Calculated properties

Cs3FeO3 (P63/m) by r2SCAN+rVV10 => conventional cell volume (Z = 2) 366.1 Å³
Pt$_{3}$Fe$_{2}$VTi$_{6}$N$_{3}$ (C2/m) by r²SCAN => conventional cell volume 388.7 Å³, number of formula units Z 2
Ru2Ga3 (I4/mmm) by PBEsol => conventional cell volume 136.6 Å³, number of atoms in the cell 10
Tl$_{2}$FeLa$_{6}$ (P-62m) by r2SCAN+rVV10 => conventional cell volume 280.3 Å³, number of formula units Z 1
Pd$_{3}$ScMg$_{2}$ (P4/mmm) by PET-OMAD-S (machine-learned potential) => conventional cell volume (6 atoms) 97.37 Å³, volume per atom 16.23 Å³
Zr (Ibam) by r²SCAN => conventional cell volume 281.6 Å³, number of atoms in the cell 12, volume per atom 23.47 Å³
TiZrSr$_{2}$O$_{6}$ (Pmna) by PBE => conventional cell volume 264.4 Å³, number of formula units Z 2, volume per atom 13.22 Å³
Ni$_{2}$Pt$_{3}$Ru$_{5}$ (P2/m) by LDA => conventional cell volume (10 atoms) 131.2 Å³